Computed values

Within vdW-DF3-opt2, Ta2S [P4/nmm] is found to have a cell volume of 100.6 Å³ and a number of formula units Z of 2.
Within DFT (r2SCAN), GaSrC3 [R-3m] is found to have a cell volume (hexagonal axes, 30 atoms) of 456.0 Å³ and a volume per atom of 15.20 Å³.